Calculations on Be(N3)Cl in No. 11 with r2SCAN+rVV10 yield a cell volume V of 142.8 Å³, a number of formula units Z of 2 and a volume per atom of 14.28 Å³.
With PBEsol, we obtain for YInSSe in No. 160 a cell volume V (hexagonal axes, 12 atoms) of 313.4 Å³.
With r2SCAN, we obtain for Cu2CdSiTe3S in No. 7 a cell volume V of 409.5 Å³ and a number of atoms in the cell of 16.
With HSE06, we obtain for Na3CuSn2Ge2 in Pmmn a cell volume V of 410.9 Å³ and a number of formula units Z of 2.